Computed values

Within DFT-r2SCAN, Rb$_2$K$_6$Hg$_3$O (C2/m) is found to have a Bader partial charge averaged over Rb sites of 0.50 e, a Bader partial charge averaged over K sites of 0.61 e, a Bader partial charge averaged over Hg sites of -1.04 e and a Bader partial charge averaged over O sites of -1.53 e.
Zr5Mn4Al (Pmmm) was studied in DFT-r2SCAN, where its Bader partial charge averaged over Zr sites equals 0.72 e, its Bader partial charge averaged over Mn sites equals -0.68 e and its Bader partial charge averaged over Al sites equals -0.88 e.
Within DFT-r2SCAN, Mg$_8$Rh$_2$Ag (C2/m) is found to have a Bader partial charge averaged over Mg sites of 1.42 e, a Bader partial charge averaged over Rh sites of -4.22 e and a Bader partial charge averaged over Ag sites of -2.92 e.
Within r2SCAN+rVV10, Pa$_2$SeBr$_8$ (C2/m) is found to have a Bader partial charge averaged over Pa sites of 2.37 e, a Bader partial charge averaged over Se sites of -0.76 e and a Bader partial charge averaged over Br sites of -0.50 e.
NbPd7 (I4/mmm) was studied in DFT-r2SCAN, where its Bader partial charge averaged over Nb sites equals 1.58 e and its Bader partial charge averaged over Pd sites equals -0.23 e.
Within r2SCAN+rVV10, SrLaAuTe$_2$Se (Cmcm) is found to have a Bader partial charge averaged over Sr sites of 1.51 e, a Bader partial charge averaged over La sites of 1.76 e, a Bader partial charge averaged over Au sites of -0.35 e, a Bader partial charge averaged over Te sites of -0.96 e and a Bader partial charge averaged over Se sites of -1.00 e.
rock salt GeTe was studied in r2SCAN+rVV10, where its Bader partial charge averaged over Ge sites equals 0.43 e and its Bader partial charge averaged over Te sites equals -0.43 e.
Within DFT-r2SCAN, PbBAsO5 (P31) is found to have a Bader partial charge averaged over Pb sites of 1.56 e, a Bader partial charge averaged over B sites of 2.44 e, a Bader partial charge averaged over As sites of 2.82 e and a Bader partial charge averaged over O sites of -1.36 e.
Within DFT-r2SCAN, LaMg$_4$Zn (P$\bar{6}$2m) is found to have a Bader partial charge averaged over La sites of 0.98 e, a Bader partial charge averaged over Mg sites of 0.46 e and a Bader partial charge averaged over Zn sites of -2.81 e.
Within DFT-r2SCAN, Sr$_2$YbTaO$_6$ (P2$_1$/c) is found to have a Bader partial charge averaged over Sr sites of 1.62 e, a Bader partial charge averaged over Yb sites of 2.14 e, a Bader partial charge averaged over Ta sites of 3.00 e and a Bader partial charge averaged over O sites of -1.40 e.
RbNaSnF6 (P-31c) was studied in DFT-r2SCAN, where its Bader partial charge averaged over Rb sites equals 0.94 e, its Bader partial charge averaged over Na sites equals 0.91 e, its Bader partial charge averaged over Sn sites equals 2.82 e and its Bader partial charge averaged over F sites equals -0.78 e.
ordered ScTiSb$_{0.5}$As$_{0.5}$ (I4mm) was studied in DFT-r2SCAN, where its Bader partial charge averaged over Sc sites equals 1.43 e, its Bader partial charge averaged over Ti sites equals 0.64 e, its Bader partial charge averaged over Sb sites equals -2.07 e and its Bader partial charge averaged over As sites equals -2.07 e.
Within r2SCAN+rVV10, C9H12O4 (P1) is found to have a Bader partial charge averaged over C sites of 0.39 e, a Bader partial charge averaged over H sites of 0.10 e and a Bader partial charge averaged over O sites of -1.17 e.
Ba$_3$WO$_6$ (P1) was studied in DFT-r2SCAN, where its Bader partial charge averaged over Ba sites equals 1.58 e, its Bader partial charge averaged over W sites equals 3.11 e and its Bader partial charge averaged over O sites equals -1.31 e.
Within DFT-r2SCAN, CsPbRhF$_6$ (Imma) is found to have a Bader partial charge averaged over Cs sites of 0.94 e, a Bader partial charge averaged over Pb sites of 1.62 e, a Bader partial charge averaged over Rh sites of 1.67 e and a Bader partial charge averaged over F sites of -0.71 e.
TiRhSi (P21/m) was studied in DFT-r2SCAN, where its Bader partial charge averaged over Ti sites equals 1.46 e, its Bader partial charge averaged over Rh sites equals -1.22 e and its Bader partial charge averaged over Si sites equals -0.24 e.
Ba3Ho4O9 (R32) was studied in DFT-r2SCAN, where its Bader partial charge averaged over Ba sites equals 1.53 e, its Bader partial charge averaged over Ho sites equals 2.12 e and its Bader partial charge averaged over O sites equals -1.45 e.
Within DFT-r2SCAN, ScPdCuIn (F$\bar{4}$3m) is found to have a Bader partial charge averaged over Sc sites of 1.58 e, a Bader partial charge averaged over Pd sites of -1.15 e, a Bader partial charge averaged over Cu sites of -0.52 e and a Bader partial charge averaged over In sites of 0.09 e.
Ba$_2$LaAl$_2$As$_4$ (C2/m) was studied in r2SCAN+rVV10, where its Bader partial charge averaged over Ba sites equals 1.29 e, its Bader partial charge averaged over La sites equals 1.60 e, its Bader partial charge averaged over Al sites equals 1.84 e and its Bader partial charge averaged over As sites equals -1.96 e.
Mg$_2$CrPd$_8$ (C2/m) was studied in DFT-r2SCAN, where its Bader partial charge averaged over Mg sites equals 1.60 e, its Bader partial charge averaged over Cr sites equals 1.00 e and its Bader partial charge averaged over Pd sites equals -0.52 e.
Within r2SCAN+U+rVV10, Tl$_2$MnBr$_4$ (P2$_1$/m) is found to have a Bader partial charge averaged over Tl sites of 0.71 e, a Bader partial charge averaged over Mn sites of 1.28 e and a Bader partial charge averaged over Br sites of -0.67 e.
BaMgCoF7 (P21/c) was studied in r2SCAN+U, where its Bader partial charge averaged over Ba sites equals 1.77 e, its Bader partial charge averaged over Mg sites equals 1.79 e, its Bader partial charge averaged over Co sites equals 2.00 e and its Bader partial charge averaged over F sites equals -0.79 e.
Within DFT-r2SCAN, Mn2Al3Si (Fd-3m) is found to have a Bader partial charge averaged over Mn sites of -1.22 e, a Bader partial charge averaged over Al sites of 1.19 e and a Bader partial charge averaged over Si sites of -1.12 e.
Within r2SCAN+rVV10, La6SnSb2Te3 (C2/m) is found to have a Bader partial charge averaged over La sites of 1.55 e, a Bader partial charge averaged over Sn sites of -1.80 e, a Bader partial charge averaged over Sb sites of -1.69 e and a Bader partial charge averaged over Te sites of -1.38 e.